Calculated properties

TlGa3O6 in Cm, temperature: 300, carriers: electrons, doping: 19; DFT (r2SCAN); electron mobility μ_e at 300 K along the second-highest-mobility axis (AMSET) 169 cm2/V·s; POP share of the total electron scattering rate at 300 K (pure crystal) 86 %; polar optical phonon scattering rate of electrons in the pure crystal at 300 K 38.9 per ps; μ_n from AMSET at 300 K and 10¹⁹ electrons/cm³ 175 cm2/V·s; n-type electrical conductivity from AMSET at a carrier density of 10¹⁹ cm⁻³ and T = 300 K 281 S/cm; (S²σ)_max along the best-performing axis (n-type, T = 300 K, AMSET) 3.5 μW/(cm K²)